First-principles data

Task: estimate the r2SCAN result for CuZnGa2 [P21/m].
Answer: shortest Cu–Zn bond length 2.46 Å and shortest Cu–Ga bond length 2.50 Å

Task: estimate the r2SCAN+rVV10 result for RbBaAsSe4 [P21/m].
Answer: shortest As–Se bond length 2.30 Å, shortest Ba–Se bond length 3.25 Å and shortest Rb–Se bond length 3.50 Å

Task: estimate the r2SCAN result for Rh2CrIn [#225].
Answer: shortest Rh–Cr bond length 2.70 Å and shortest Rh–In bond length 2.70 Å

Task: estimate the r2SCAN+rVV10 result for AcIF2 [#164].
Answer: shortest Ac–F bond length 2.51 Å and shortest Ac–I bond length 3.42 Å

Q: What does r2SCAN give for LaAu2In4 [#62]?
A: The shortest Au–In bond length is 2.81 Å and the shortest La–In bond length is 3.32 Å.

Q: What does r2SCAN give for PaHg [#187]?
A: The dNN(Hg–Hg) is 3.17 Å and the dNN(Pa–Pa) is 3.17 Å.

Q: What does r2SCAN+U give for Mn2ZrTaO8 [#65]?
A: The shortest Mn–O bond length is 1.94 Å, the shortest Ta–O bond length is 1.96 Å and the shortest Zr–O bond length is 2.07 Å.

Q: What does r2SCAN give for Ti4NiZn3 [#123]?
A: The shortest Ti–Ni bond length is 2.59 Å and the shortest Ti–Zn bond length is 2.71 Å.

Task: estimate the r2SCAN result for CoIr3 [#187].
Answer: shortest Co–Ir bond length 2.58 Å and dNN(Ir–Ir) 2.70 Å

Q: What does r2SCAN+U+rVV10 give for MnSn5Br12 [#12]?
A: The shortest Mn–Br bond length is 2.72 Å and the shortest Sn–Br bond length is 2.97 Å.

Task: estimate the r2SCAN+rVV10 result for BaBe2SnCl8 [R-3].
Answer: shortest Be–Cl bond length 2.00 Å, shortest Sn–Cl bond length 2.85 Å and shortest Ba–Cl bond length 3.32 Å

Q: What does r2SCAN+rVV10 give for B1 cerium arsenide?
A: The shortest Ce–As bond length is 3.03 Å.

Q: What does r2SCAN give for Hf2WSi2 [#127]?
A: The dNN(Si–Si) is 2.40 Å, the shortest W–Si bond length is 2.61 Å and the shortest Hf–Si bond length is 2.64 Å.

Task: estimate the r2SCAN result for SrCaGa4O8 [#44].
Answer: shortest Ga–O bond length 1.82 Å, shortest Ca–O bond length 2.37 Å and shortest Sr–O bond length 2.49 Å

Q: What does r2SCAN give for Sc2Co3Al [P63/mmc]?
A: The dNN(Co–Co) is 2.39 Å, the shortest Co–Al bond length is 2.53 Å and the shortest Sc–Co bond length is 2.90 Å.

Q: What does r2SCAN+U give for CeTiF7 [P21]?
A: The shortest Ti–F bond length is 1.86 Å and the shortest Ce–F bond length is 2.28 Å.